Simulation summary

| Crystal | Symmetry | Theory | Result |
|---|---|---|---|
| KNO₂ (potassium nitrite) | Cm, monoclinic | DFT (PBEsol) | unit cell volume (Z = 2) 147.4 Å³ |
| Ta₃Nb₂Re | Cmmm, orthorhombic | r2SCAN+rVV10 | unit cell volume (Z = 4) 411.6 Å³ |
| Mo₄C₃ | I4/mmm, tetragonal | r2SCAN+D3(BJ) | cell volume 157.1 Å³; number of atoms in the cell 14; volume per atom 11.22 Å³ |
| CuReO₄ (copper(I) perrhenate) | I4̄2m, tetragonal | DFT (r2SCAN) | cell volume V (12 atoms) 166.4 Å³ |